Q: What does DFT (PBE) give for MnNiGe (P-62m)?
A: The unit cell volume is 118.7 Å³ and the number of atoms in the cell is 9.

Task: estimate the r2SCAN+U result for MgNiCoF6 (P-31c).
Answer: unit cell volume (18 atoms) 197.5 Å³

Q: What does r2SCAN meta-GGA give for U4Os7Ge6 (Im-3m)?
A: The unit cell volume (Z = 2) is 581.7 Å³.

Q: What does r2SCAN+rVV10 give for BiIn2Te2 (R-3m, no. 166)?
A: The unit-cell volume (hexagonal axes, Z = 6) is 1090 Å³ and the volume per atom is 36.35 Å³.

Q: What does r2SCAN+rVV10 give for YAg3Te3 (R-3)?
A: The conventional cell volume (hexagonal axes, Z = 6) is 1142 Å³.

Q: What does MACE-MPA-0 (machine-learned potential) give for In2S3 (R-3c)?
A: The unit-cell volume (hexagonal axes) is 678.9 Å³ and the number of formula units Z is 6.

Task: estimate the r2SCAN meta-GGA result for La2Pd3Au (Fmmm, no. 69).
Answer: unit cell volume 1108 Å³ and number of atoms in the cell 48

Q: What does MACE-MPA-0 (machine-learned potential) give for InAl6As3Sb4 (R3m, no. 160)?
A: The conventional cell volume (hexagonal axes) is 1164 Å³, the number of formula units Z is 3 and the volume per atom is 27.72 Å³.

Task: estimate the r2SCAN meta-GGA result for Li2Ag2Ge (R-3m, no. 166).
Answer: volume of the unit cell (hexagonal axes, Z = 3) 236.4 Å³

Task: estimate the r2SCAN+D4 result for β-GeSe2.
Answer: unit cell volume (48 atoms) 1434 Å³

Task: estimate the MACE-MPA-0 (machine-learned potential) result for LuAlO3 (R32).
Answer: volume of the unit cell (hexagonal axes) 333.7 Å³, number of formula units Z 6 and volume per atom 11.12 Å³

Task: estimate the DFT (PBEsol) result for Ba2TeS (P4/mmm, no. 123).
Answer: cell volume V 148.6 Å³, number of atoms in the cell 4 and volume per atom 37.16 Å³

Q: What does r2SCAN meta-GGA give for Al5InGa2Sb4As4 (P1, no. 1)?
A: The unit-cell volume is 436.6 Å³, the number of atoms in the cell is 16 and the volume per atom is 27.29 Å³.

Q: What does r2SCAN meta-GGA give for Ni2Si (P-62m, no. 189)?
A: The volume of the conventional unit cell (9 atoms) is 96.46 Å³.

Q: What does r2SCAN+rVV10 give for Sn3S5Te (P3m1, no. 156)?
A: The cell volume V (9 atoms) is 220.6 Å³.

Q: What does SevenNet-l3i5+D3(BJ) (machine-learned potential) give for Sn3SiO8 (C222)?
A: The volume of the conventional unit cell is 300.3 Å³ and the number of formula units Z is 2.